Computed values

Task: estimate the r²SCAN+SOC result for rhombohedral Sr$_2$BiSbO$_6$ (R-3).
Answer: cell volume (hexagonal axes, Z = 3) 444.6 Å³

Task: estimate the optB88-vdW result for triclinic Nb$_2$O$_2$IBr$_3$ (P1).
Answer: unit cell volume 192.8 Å³ and number of atoms in the cell 8

Task: estimate the PET-OMat-S (machine-learned potential) result for tetragonal hafnium tantalum nitride HfTa$_2$N (P4/nmm).
Answer: unit-cell volume 121.7 Å³ and number of formula units Z 2

Task: estimate the DFT (r2SCAN) result for tetragonal Hf$_3$Pd$_4$In intermetallic (P4/mmm).
Answer: volume of the conventional unit cell (Z = 1) 144.2 Å³

Task: estimate the DFT (r2SCAN) result for tetragonal AuPd$_2$Sn intermetallic (P4/mmm).
Answer: unit-cell volume (Z = 1) 67.26 Å³

Task: estimate the PET-OMAD-S (machine-learned potential) result for triclinic zirconium titanium sulfide ZrTiS$_4$ (P-1).
Answer: volume of the conventional unit cell 222.3 Å³, number of formula units Z 2 and volume per atom 18.52 Å³

Task: estimate the PBEsol+SOC result for zinc-blende aluminum arsenide.
Answer: cell volume (Z = 4) 183.4 Å³ and volume per atom 22.92 Å³

Task: estimate the optB88-vdW result for trigonal WSSe (P-3m1).
Answer: conventional cell volume 120.1 Å³ and number of formula units Z 2